[r2SCAN] trigonal Hf₂N₂Se [P3̄m1]: rms displacement along one axis at 0 K (Hf) = 0.027 Å, rms displacement along one axis at 0 K (N) = 0.049 Å, rms displacement along one axis at 0 K (Se) = 0.039 Å
[r2SCAN] C40 titanium disilicide [P6₂22]: rms displacement along one axis at 0 K (Ti) = 0.037 Å, rms displacement along one axis at 0 K (Si) = 0.049 Å
[r2SCAN] monoclinic libethenite (copper hydroxide phosphate): rms displacement along one axis at 0 K (Cu) = 0.046 Å, rms displacement along one axis at 0 K (H) = 0.132 Å, rms displacement along one axis at 0 K (P) = 0.040 Å, rms displacement along one axis at 0 K (O) = 0.060 Å
[r2SCAN] HoTaO4 [P2/c]: rms displacement along one axis at 0 K (Ho) = 0.029 Å, rms displacement along one axis at 0 K (Ta) = 0.026 Å, rms displacement along one axis at 0 K (O) = 0.054 Å
[r2SCAN+U] Cu2ScCrO4 [P-3m1]: rms displacement along one axis at 0 K (Cu) = 0.050 Å, rms displacement along one axis at 0 K (Sc) = 0.042 Å, rms displacement along one axis at 0 K (Cr) = 0.036 Å, rms displacement along one axis at 0 K (O) = 0.051 Å
[r2SCAN+rVV10] monoclinic YSbSe₃ [P2₁/m]: rms displacement along one axis at 0 K (Y) = 0.042 Å, rms displacement along one axis at 0 K (Sb) = 0.042 Å, rms displacement along one axis at 0 K (Se) = 0.045 Å
[r2SCAN] orthorhombic Mg₂OSe [Pmmn]: rms displacement along one axis at 0 K (Mg) = 0.056 Å, rms displacement along one axis at 0 K (O) = 0.053 Å, rms displacement along one axis at 0 K (Se) = 0.041 Å
[r2SCAN] cubic BaRh₂ [Fd3̄m]: rms displacement along one axis at 0 K (Ba) = 0.038 Å, rms displacement along one axis at 0 K (Rh) = 0.043 Å
[r2SCAN] orthorhombic Fe₂Co [Cmmm]: rms displacement along one axis at 0 K (Fe) = 0.037 Å, rms displacement along one axis at 0 K (Co) = 0.037 Å
[r2SCAN] monoclinic LaCoC₂ [Cc]: rms displacement along one axis at 0 K (La) = 0.033 Å, rms displacement along one axis at 0 K (Co) = 0.039 Å, rms displacement along one axis at 0 K (C) = 0.055 Å
[r2SCAN+U] ε-titanium monoxide: rms displacement along one axis at 0 K (Ti) = 0.037 Å, rms displacement along one axis at 0 K (O) = 0.049 Å
[r2SCAN] orthorhombic Gd₃SbO₇ [Cmcm]: rms displacement along one axis at 0 K (Gd) = 0.032 Å, rms displacement along one axis at 0 K (Sb) = 0.028 Å, rms displacement along one axis at 0 K (O) = 0.057 Å